{"formula": "Cd₂GeCl₆", "sg": "P3̄1m, no. 162", "xc": "DFT (r2SCAN)", "non-SOC r2SCAN band gap [eV]": 3.37}
{"formula": "Ba₂CoGe₂O₇", "sg": "P4̄2₁m, no. 113", "case": "(100)-oriented surface, half a layer of CoO termination above O, from the bulk band edges", "xc": "r2SCAN+U", "surface electron affinity (EA) [eV]": 2.32}
{"formula": "YZnSi", "sg": "P6̄m2, no. 187", "xc": "DFT (r2SCAN)", "elastic stiffness constant C11 [GPa]": 216, "elastic stiffness constant C12 [GPa]": 60.5, "elastic stiffness constant C13 [GPa]": 37.3, "elastic stiffness constant C33 [GPa]": 148, "elastic stiffness constant C44 [GPa]": 67.9}
{"formula": "Ca3Ga2Ge4O14", "sg": "C2", "xc": "r2SCAN + spin-orbit coupling", "SOC-induced valence-band spin splitting [meV]": 5, "magnitude of the conduction-band spin splitting [meV]": 0.00}
{"formula": "AgIn2SbTe2", "sg": "Cmc21", "case": "Ag on In's site", "xc": "r2SCAN+rVV10 with HSE06 band edges", "remark": "further charges may be stable", "unpaired-spin count for q = -1": 1, "unpaired-spin count for q = -2": 0.00}
{"formula": "AlB2-type MnB₂", "case": "(101̄1)-oriented surface, B termination above Mn", "xc": "DFT (r2SCAN)", "local moment on the manganese atoms nearest the surface [Bohr magnetons]": 3.02}
{"formula": "MgMn₅S₈", "sg": "I4̄m2, no. 119", "xc": "DFT (r2SCAN)", "volume per atom [Å3/atom]": 19.0}
{"formula": "Pm-3m TiIr3(111) on P-31m PbSb2O6(11-20)", "xc": "r2SCAN+rVV10", "shortest film–substrate distance [Å]": 1.93, "interfacial dipole energy [eV]": 0.0813}
{"formula": "In (110)/Ge₂ON₂ (110) stack", "xc": "r2SCAN+rVV10", "shortest film–substrate distance [Å]": 2.14, "interfacial dipole energy [eV]": -0.43}
{"formula": "YV₀.₆₂₅Al₀.₃₇₅O₃", "sg": "Pnma, no. 62", "case": "disordered solid solution", "xc": "r2SCAN+U", "ΔH_mix [meV/atom]": 9.3, "enthalpic interaction parameter [eV per shared site]": 0.199, "net spin moment m_s [μB per atom]": 0.25, "crystal density [g/cm³]": 5.45, "(V − V_Vegard)/V_Vegard [%]": 0.3}
{"formula": "LaSn₂O₆", "sg": "I4̄2m, no. 121", "xc": "SCAN", "density of electronic states g(E) within roughly 0.4 eV on either side of the Fermi level [states/eV per atom]": 0.724}
{"formula": "YInO₃", "sg": "P6₃cm, no. 185", "xc": "DFT (r2SCAN)", "effective mass of electrons in the (001) plane [mₑ]": 0.40, "conduction-band effective mass along c [mₑ]": 0.43}
{"formula": "La₃CuGe₃", "sg": "Imm2, no. 44", "case": "-3% biaxial strain in the (001) plane", "xc": "TASK", "density of electronic states g(E) within roughly 0.2 eV on either side of the Fermi level [states/eV per atom]": 0.669}
{"formula": "KAgO", "sg": "I4/mmm, no. 139", "xc": "DFT (r2SCAN)", "ratio of bulk to shear moduli (K/G)": 2.39, "longitudinal wave speed c_L [km s⁻¹]": 3.56, "shear sound velocity [km s⁻¹]": 1.85, "mean sound speed [km s⁻¹]": 2.07, "Debye temp. [K]": 220, "theoretical minimum κ_L [W m⁻¹ K⁻¹]": 0.51}
{"formula": "AgZn₇Ga₄", "sg": "P3̄m1, no. 164", "xc": "DFT (r2SCAN)", "R at λ = 450 nm [%]": 83, "R at λ = 550 nm [%]": 85, "R at λ = 633 nm [%]": 86, "R at λ = 650 nm [%]": 86}
{"formula": "Ba₂Pt₆GaSn", "sg": "C2/m, no. 12", "xc": "DFT (r2SCAN)", "absorption cross section per particle volume (C_abs/V) for a small sphere immersed in water, 400 to 700 nm [μm²/μm³]": 16, "absorption cross section per particle volume (C_abs/V) for a small sphere immersed in water, 700 to 1350 nm [μm²/μm³]": 5.8}